{"compound": "La3MgAg", "space_group": "Cmcm", "method": "DFT-r2SCAN", "magnetic moment per formula unit [μB]": 0.52}
{"compound": "CaVBr5Cl", "space_group": "P1", "method": "DFT-HSE06", "remark": "another spin order may be lower", "magnetic moment [μB/formula unit]": 1.00}